{"compound": "MgNiO₂", "space_group": "R3̄m", "method": "r2SCAN+U, fully quasi-harmonic", "r2SCAN+U full-QHA orientation-averaged linear expansion coefficient αL(300 K) [10⁻⁶/K]": 10.4}